With HSE06 + spin-orbit coupling, we obtain for the interface of In0.5Al0.1875Ga0.3125As with AlAs1−xSbx (x = 0.875), (001) orientation, at the in-plane lattice constant of InP an electron barrier from the first layer into the second of 0.716 eV, a hole barrier from the first layer into the second of -0.471 eV, a computed first layer's gap of 0.931 eV and a computed second layer's gap of 1.18 eV. With HSE06 + spin-orbit coupling, we obtain for the interface of InxGa1−xP (x = 0.5) with In0.0625Al0.625Ga0.3125As, (001) orientation, at the in-plane lattice constant of GaAs an electron barrier from the first layer into the second of 0.143 eV, a hole barrier from the first layer into the second of -0.181 eV, a computed first layer's gap of 1.94 eV and a computed second layer's gap of 1.90 eV. Calculations on Ge/In0.3125Ga0.6875As0.5P0.5 on Ge(110) with HSE06 + spin-orbit coupling (remark: this method failed a lab check: barrier for electrons) yield an electron barrier from the first layer into the second of 0.0642 eV. Calculations on the interface of GaSb with InAs, (110) orientation, at the in-plane lattice constant of InAs with HSE06 + spin-orbit coupling yield an electron barrier from the first layer into the second of -0.946 eV, a hole barrier from the first layer into the second of 0.627 eV, a computed first layer's gap of 0.619 eV and a computed second layer's gap of 0.300 eV. As measured, the interface of GaSb with InAs has a conduction band offset of 0.88 eV (in size) and a valence band offset of 0.51 eV (in size, InAs grown on GaSb). Calculations on the interface of In0.75Ga0.25As0.5625P0.4375 with In0.3125Al0.6875As0.9375P0.0625, (001) orientation, at the in-plane lattice constant of InP with HSE06 + spin-orbit coupling yield an electron barrier from the first layer into the second of 0.720 eV, a hole barrier from the first layer into the second of 0.117 eV, a computed first layer's gap of 0.894 eV and a computed second layer's gap of 1.73 eV. Calculations on the interface of AlAs1−xSbx (x = 0.6875) with Al0.0625Ga0.9375As0.3125Sb0.6875, (001) orientation, at the in-plane lattice constant of GaSb with HSE06 + spin-orbit coupling yield an electron barrier from the first layer into the second of -0.509 eV, a hole barrier from the first layer into the second of -0.454 eV, a computed first layer's gap of 1.368 eV and a computed second layer's gap of 0.405 eV. With HSE06 + spin-orbit coupling, we obtain for the interface of In0.5625Al0.0625Ga0.375P with AlxGa1−xAs (x = 0.3125), (110) orientation, at the in-plane lattice constant of GaAs an electron barrier from the first layer into the second of 0.079 eV, a hole barrier from the first layer into the second of -0.288 eV, a computed first layer's gap of 1.928 eV and a computed second layer's gap of 1.719 eV. With a dielectric-dependent hybrid + spin-orbit coupling, we obtain for the interface of PbHfO3 with LaScO3, (001) orientation, at the in-plane lattice constant of PbHfO3 (remark: this method failed a lab check: barrier for electrons) an electron barrier from the first layer into the second of 1.793 eV. With HSE06 + spin-orbit coupling, we obtain for the interface of InxGa1−xSb (x = 0.8125) with In0.9375Al0.0625As0.25Sb0.75, (001) orientation, at the in-plane lattice constant of In0.8125Ga0.1875Sb (remark: a layer has next to no gap) an electron barrier from the first layer into the second of -0.164 eV, a hole barrier from the first layer into the second of 0.085 eV, a computed first layer's gap of 0.087 eV and a computed second layer's gap of 0.007 eV. With HSE06 + spin-orbit coupling, we obtain for the interface of In0.0625Al0.25Ga0.6875As with GaAs, (001) orientation, at the in-plane lattice constant of GaAs an electron barrier from the first layer into the second of -0.135 eV, a hole barrier from the first layer into the second of -0.109 eV, a computed first layer's gap of 1.55 eV and a computed second layer's gap of 1.30 eV. With HSE06 + spin-orbit coupling, we obtain for the interface of AlxGa1−xN (x = 0.625) with GaN, (10−10) orientation, at the in-plane lattice constant of GaN an electron barrier from the first layer into the second of -0.621 eV, a computed first layer's gap of 4.29 eV and a computed second layer's gap of 3.22 eV. With HSE06 + spin-orbit coupling, we obtain for the interface of AlxGa1−xAs (x = 0.5625) with GaAs, (001) orientation, at the in-plane lattice constant of GaAs an electron barrier from the first layer into the second of -0.324 eV, a hole barrier from the first layer into the second of -0.328 eV, a computed first layer's gap of 1.96 eV and a computed second layer's gap of 1.30 eV.